DFT results

formula	space group	theory	result
Cs3Ag2I	P4/mmm	r2SCAN	unit cell volume (6 atoms) 276.1 Å³
Ca2AgAuO4	Cmce	r2SCAN	unit cell volume (Z = 4) 438.7 Å³; volume per atom 13.71 Å³